Zn2Sc3AlO8 (R-3m) was studied in DFT (PBEsol), where its volume of the conventional unit cell (hexagonal axes, Z = 3) equals 471.5 Å³. Ba7PdAl16O32 (P1) was studied in r²SCAN0, where its conventional cell volume (56 atoms) equals 815.4 Å³.